r²SCAN shifted to the HSE06 gap + spin-orbit coupling gives Cs2NaBiCl6 (R-3) a direct optical absorption onset E_onset at 1 μm⁻¹ of 4.01 eV, a computed offset of the absorption onset above the band gap of 0.30 eV, a direct optical absorption onset E_onset at 10 μm⁻¹ of 4.01 eV, a direct contribution to the absorption coefficient at 589 nm of 0.00 per μm and an ideal solar conversion efficiency of a 0.5 micron thick PV cell without phonon-assisted absorption of 0.0 %.

r²SCAN predicts that La3NiWO6S3 (P63/m) has an E_form of -2.66 eV/atom.

r²SCAN gives Sc8As3Te4Se (#166) a Sc 3d electron count per atom (filled states) of 1.9, an E_F-referenced center of mass of the occupied Sc 3d partial DOS of -2.92 eV, an As 4s electron count per atom (filled states) of 1.6, an E_F-referenced center of mass of the occupied As 4s partial DOS of -11.67 eV, an As 4p electron count per atom (filled states) of 4.1 and an E_F-referenced center of mass of the occupied As 4p partial DOS of -3.57 eV.

rVV10 gives BiSe2 (#2) (remark: doubtful) a directionally averaged hole effective mass (harmonic mean) of 0.338 m0.

r²SCAN+rVV10 gives Cu2MnTiS2Se2 (#42) (remark: not the ground state) a computed energy band gap of 0.72 eV.

r²SCAN predicts that PdPb2 (I4/mcm) has an E_form of -0.22 eV/atom.

r²SCAN predicts that the (111) surface of Y2CuO4 (Cmce) (ending in 2 O over 2 Y, from the bulk band edges) has a VBM depth below vacuum of 5.04 eV.

HSE06 predicts that Hg2CdTe3 (#44) has a computed energy band gap of 0.47 eV.

r²SCAN predicts that a (011) slab of BaTi4O9 (#59) (terminated by BaO over O) has an E − E_VBM of occupied surface states of 0.20 eV and an isotropic part of the surface stress tensor (positive for tension) of 1.0 N/m.

r²SCAN+rVV10 gives Ba2Pt4SnBi3 (#115) an average Bader volume of Ba of 26.2 Å³, an average Bader volume of Pt of 26.4 Å³, an average Bader volume of Sn of 22.5 Å³ and an average Bader volume of Bi of 24.8 Å³.

r²SCAN predicts that Ca3Mg2Cu2As4 (P-3m1) has a CBM effective mass of 0.43 m0.

r²SCAN gives Y4ZnSe3 (#221) an Y 4d electron count per atom (filled states) of 2.3, an E_F-referenced center of mass of the occupied Y 4d partial DOS of -2.60 eV, a Zn 3d electron count per atom (filled states) of 9.9, an E_F-referenced center of mass of the occupied Zn 3d partial DOS of -6.91 eV, a Se 4p electron count per atom (filled states) of 4.6 and an E_F-referenced center of mass of the occupied Se 4p partial DOS of -4.68 eV.

HSE06 predicts that SrNiP (P-6m2) has a bulk modulus B_0 of 84 GPa.

r²SCAN gives CaNiRh2Ga4 (#166) an average Bader volume of Ca of 14.8 Å³, an average Bader volume of Ni of 11.8 Å³, an average Bader volume of Rh of 20.5 Å³ and an average Bader volume of Ga of 16.2 Å³.

HSE06 gives Ag3SnF7 (#8) a computed direct band gap of 2.822 eV.

HSE06 predicts that C7H7MnN7O (#9) has a computed energy band gap of 2.44 eV.

r²SCAN gives Ag2CuF4 (#65) an energy above hull (E_hull) of 60 meV atom⁻¹, an E_coh of 3.28 eV/atom and a crystallographic density D_x of 5.25 g/cm3.

PBEsol predicts that HgZnSSe (P63mc) has a computed direct band gap of 0.182 eV.

PBEsol predicts that TiVN2 (#227) has a bulk modulus B_0 of 323 GPa.

r²SCAN predicts that Li2TaO3 (#71) has an average on-site force constant of Li of 63 N/m, an average on-site force constant of Ta of 385 N/m and an average on-site force constant of O of 197 N/m.

r²SCAN+rVV10 gives Sr5Si2P6 (Pbam) (at 300 K) a κ_L of 3.3 W/m-K, a lattice thermal conductivity without isotope scattering of 3.3 W/m-K, a lattice thermal conductivity κ_L for 100 nm grains of 2.4 W/m-K, a lattice heat diffusivity of 2.2 mm²/s, a constant-volume volumetric heat capacity ρc_v of 1.53 MJ/(m³ K) and a heat-capacity-weighted mean anharmonic linewidth relative to frequency (%) of 1.5.

r²SCAN+rVV10 predicts that La3AuN (#127) has a ρ × λ (worst axis) of 20.7 ×10⁻¹⁶ Ω m².

r²SCAN gives SrB4Se7 (#31) a V_zz(Sr) of 1.14 ×10²¹ V/m², a strontium electric field gradient (EFG) asymmetry parameter of 0.78, a Sr quadrupolar coupling constant C_Q (absolute value) of 8.38 MHz and a Sr NQR frequency ν_NQR (highest line) of 1.32 MHz.

r²SCAN gives Lu2O3 (Ia-3) a conduction-band Fröhlich electron–phonon coupling constant of 1.67, an electron polaron stabilization energy of 119 meV, an electron polaron mass of 0.61 m0, an α_h of 4.05, a h⁺ polaron binding energy of 300 meV and a m* (hole polaron) of 8.4 m0.